First-principles data

Cs2Se in Fm-3m; WC; cell volume V 564.2 Å³; number of formula units Z 4; volume per atom 47.02 Å³
KNp(AsO4)2 in C2/m; r2SCAN; cell volume V 418.1 Å³; number of atoms in the cell 24
PbGeO2 in Cmc21; rev-vdW-DF2; cell volume V 264.7 Å³; number of formula units Z 4
W2CoNiSi2 in Cmcm; r2SCAN; cell volume V 289.2 Å³; number of atoms in the cell 24; volume per atom 12.05 Å³
NdSb2O4Cl in P4/mmm; PBEsol; cell volume V 125.4 Å³; number of formula units Z 1; volume per atom 15.67 Å³
W2RuSi3 in P21; r2SCAN; cell volume V (Z = 4) 334.1 Å³; volume per atom 13.92 Å³
Ti2Al3 in Fdd2; r2SCAN; cell volume V (40 atoms) 640.0 Å³
ZnSe in Cm; HSE06; cell volume V 278.1 Å³; number of atoms in the cell 12; volume per atom 23.17 Å³
Cs2NaTlF6 in Fm-3m; r2SCAN; cell volume V 726.4 Å³; number of formula units Z 4
Ni2MnIn in Fm-3m; PBE; cell volume V (Z = 4) 222.8 Å³
MnP-type PdGe in Pnma; PBEsol; cell volume V 126.6 Å³; number of formula units Z 4
PbSn5Te6 in C2/m; PBE0; cell volume V (24 atoms) 781.4 Å³